1. hexagonal Ni₂P: r2SCAN0 magnetic moment per atom 0.01 μ_B/atom
2. RuTa3Se8 [Imm2]: r2SCAN+rVV10 magnetic moment per atom 0.00 μ_B/atom
3. Pt₃Tl₂Sb [P6/mmm, No. 191]: r2SCAN+rVV10 magnetic moment per atom 0.00 μ_B/atom
4. HfFe2Al [Fm-3m], +2% uniaxial strain along [110], other dimensions held: HISS magnetic moment per atom 0.25 μ_B/atom
5. V2CoRh9 [P4/mmm]: r²SCAN magnetic moment per atom 0.00 μ_B/atom
6. Sc₃FeC₄ [Immm, No. 71], (010) slab, 4.3 Å thick film: GGA-PBEsol magnetic moment per atom 0.00 μ_B/atom
7. SrZnBi₂ [I4/mmm, No. 139]: revTPSS magnetic moment per atom 0.00 μ_B/atom
8. ScCo₂Sb [Fm3̄m, No. 225]: r²SCAN magnetic moment per atom 0.50 μ_B/atom
9. double perovskite Ca₂InTaO₆: HSE magnetic moment per atom 0.00 μ_B/atom
10. V₃Rh₂Ir₃ [Immm, No. 71]: r²SCAN magnetic moment per atom 0.19 μ_B/atom
11. SrCa3Ti3VN8 [Pmm2]: r²SCAN magnetic moment per atom 0.00 μ_B/atom
12. Co₃PdC [Pm3̄m, No. 221]: HSE magnetic moment per atom 1.26 μ_B/atom